{"formula": "indium gallium selenide In2GaSe3", "sg": "C2/m, monoclinic", "xc": "PET-OMat-S+D3(BJ) (machine-learned potential)", "unit cell volume [Å³]": 659.4, "number of atoms in the cell": 24}
{"formula": "BiMg2Se3F", "sg": "R-3", "xc": "r²SCAN+rVV10", "unit cell volume (hexagonal axes, 126 atoms) [Å³]": 2729, "volume per atom [Å³]": 21.66}
{"formula": "Zr2Ru3In intermetallic", "sg": "P4/mmm, tetragonal", "xc": "DFT-r2SCAN", "unit cell volume (Z = 1) [Å³]": 102.1}
{"formula": "Na2PbSe2O8", "sg": "R-3m, rhombohedral", "xc": "DFT-r2SCAN", "unit cell volume (hexagonal axes, Z = 3) [Å³]": 532.8, "volume per atom [Å³]": 13.66}
{"formula": "W3Ag intermetallic", "sg": "Pm-3m, cubic", "xc": "DFT-PBEsol", "unit cell volume [Å³]": 62.62, "number of atoms in the cell": 4}
{"formula": "Al3N2P", "sg": "Imm2, orthorhombic", "xc": "DFT-PBEsol", "unit cell volume [Å³]": 156.9, "number of atoms in the cell": 12}
{"formula": "Hf6RuSb2", "sg": "P-62m", "xc": "DFT-r2SCAN", "unit cell volume [Å³]": 188.8, "number of formula units Z": 1}
{"formula": "Zn2GeN2", "sg": "Pm, monoclinic", "xc": "DFT-r2SCAN", "unit cell volume (80 atoms) [Å³]": 981.6}
{"formula": "Ga7AlP3As5", "sg": "Cm", "xc": "GFN1-xTB (tight binding)", "unit cell volume [Å³]": 739.3, "number of formula units Z": 2, "volume per atom [Å³]": 23.10}
{"formula": "L21 Fe2VSi", "xc": "DFT-r2SCAN", "unit cell volume (Z = 4) [Å³]": 178.2}
{"formula": "U2PdGa3", "sg": "Cm", "xc": "DFT-r2SCAN", "unit cell volume (12 atoms) [Å³]": 244.9}
{"formula": "lead bismuth vanadium oxide Pb2BiVO6", "sg": "P4/mmm, tetragonal", "xc": "DFT-PBEsol", "remark": "not the ground state", "unit cell volume (10 atoms) [Å³]": 140.6}